Computed values

Lu4CoGe8 (space group Pmm2) / r2SCAN / magnetic moment per atom: 0.00 μ_B/atom
Zn2Si2Sb3As (space group C2, No. 5) / GLLB-SC / calculated band gap: 0.92 eV
Ca2RhZn3 (space group R-3m, No. 166) / r2SCAN / number of electrons in occupied 4d states per Rh atom: 8.9 / band center ε_4d − EF of occupied Rh states: -2.22 eV / number of electrons in occupied 3d states per Zn atom: 10 / band center ε_3d − EF of occupied Zn states: -7.41 eV
Sr2MnRh4Sb3 (space group P-4m2, No. 115), Bi(Sb) center (4-fold site), x_Bi = 6.67% / r2SCAN (remark: not the ground state) / length of lattice vector a: 4.388 angstrom / cell parameter along the c axis: 11.09 angstrom / avg. dopant–NN distance (4 neighbors): 2.705 angstrom / ΔV_atom/V_atom: 0.437 %
HfTiCSe (space group P63mc, No. 186) / r2SCAN (remark: metallic, and in good metals electrons carry most of the heat) / B/G: 1.39 / longitudinal wave velocity: 6.03 km s⁻¹ / transverse elastic wave velocity vt: 3.65 km s⁻¹ / Debye sound velocity vD: 4.04 km s⁻¹ / ΘD: 491 K / minimum phonon thermal conductivity: 1.2 W/(m K)
PtSn2V2Se10 (space group Cm, No. 8), ultrathin sheet, layer count 1 / r2SCAN+rVV10 (remark: not the ground state) / heat of formation: -0.47 eV per atom
BaCaBr4 (space group P2/c, No. 13) / r2SCAN+rVV10 / average Bader volume of Ba: 27.3 Å3 / average Bader volume of Ca: 14.2 Å3 / average Bader volume of Br: 40.9 Å3
NbWSe4 (space group Cm, No. 8) / rVV10 / heat of formation: -0.54 eV per atom